Calculated properties

amorphous Hf48Sr22Al20Ba10 oxide; r²SCAN+rVV10 (remark: a learned potential made the glass); ⟨Z*⟩ of Al: 2.73 e; ⟨Z*⟩ of Ba: 2.76 e; ⟨Z*⟩ of Hf: 4.52 e; ⟨Z*⟩ of O: -2.25 e; ⟨Z*⟩ of Sr: 2.54 e
a-Se43Ge38Sb19; r²SCAN+rVV10 (remark: a learned potential made the glass); ⟨Z*⟩ of Ge: 1.73 e; ⟨Z*⟩ of Sb: 1.31 e; ⟨Z*⟩ of Se: -2.02 e
amorphous Ga50In31W19 oxide; r²SCAN+rVV10 (remark: a learned potential made the glass); ⟨Z*⟩ of Ga: 3.04 e; ⟨Z*⟩ of In: 3.48 e; ⟨Z*⟩ of O: -2.03 e; ⟨Z*⟩ of W: 5.30 e
amorphous Hf59Nb29Y12 oxide; r²SCAN+rVV10 (remark: a learned potential made the glass); ⟨Z*⟩ of Hf: 5.13 e; ⟨Z*⟩ of Nb: 5.76 e; ⟨Z*⟩ of O: -2.49 e; ⟨Z*⟩ of Y: 4.03 e
amorphous ZnO-doped SiO2 (18 mol% ZnO); r²SCAN+rVV10 (remark: a learned potential made the glass); ⟨Z*⟩ of O: -1.63 e; ⟨Z*⟩ of Si: 3.23 e; ⟨Z*⟩ of Zn: 1.92 e
amorphous Li2O/B2O3-doped SiO2 (6.6 mol% Li2O and 3.9 mol% B2O3); r²SCAN+rVV10 (remark: a learned potential made the glass); ⟨Z*⟩ of B: 2.25 e; ⟨Z*⟩ of Li: 1.06 e; ⟨Z*⟩ of O: -1.61 e; ⟨Z*⟩ of Si: 3.21 e
a-Te45S35Ge20; r²SCAN+rVV10 (remark: a learned potential made the glass; the alloy has partly unmixed); ⟨Z*⟩ of Ge: 2.74 e; ⟨Z*⟩ of S: -1.67 e; ⟨Z*⟩ of Te: 0.08 e
a-SiO2-BaO-PbO-TeO2 (molar ratio 38:28:22:12); r²SCAN+rVV10 (remark: a learned potential made the glass); ⟨Z*⟩ of Ba: 2.73 e; ⟨Z*⟩ of O: -1.97 e; ⟨Z*⟩ of Pb: 2.76 e; ⟨Z*⟩ of Si: 3.11 e; ⟨Z*⟩ of Te: 3.22 e
amorphous La2O3-doped Al2O3 (23 mol% La2O3); r²SCAN+rVV10 (remark: a learned potential made the glass); ⟨Z*⟩ of Al: 2.71 e; ⟨Z*⟩ of La: 3.92 e; ⟨Z*⟩ of O: -1.99 e
amorphous Al52B25Si23 oxide; r²SCAN+rVV10 (remark: a learned potential made the glass); ⟨Z*⟩ of Al: 2.72 e; ⟨Z*⟩ of B: 2.18 e; ⟨Z*⟩ of O: -1.67 e; ⟨Z*⟩ of Si: 3.19 e
amorphous InGaZnO4; r²SCAN+rVV10 (remark: a learned potential made the glass); ⟨Z*⟩ of Ga: 2.91 e; ⟨Z*⟩ of In: 3.24 e; ⟨Z*⟩ of O: -2.06 e; ⟨Z*⟩ of Zn: 2.13 e
a-SiO2-TiO2-P2O5-ZrO2 (molar ratio 65.6:19.4:7.5:7.5); r²SCAN+rVV10 (remark: a learned potential made the glass); ⟨Z*⟩ of O: -1.79 e; ⟨Z*⟩ of P: 3.64 e; ⟨Z*⟩ of Si: 3.51 e; ⟨Z*⟩ of Ti: 4.12 e; ⟨Z*⟩ of Zr: 4.37 e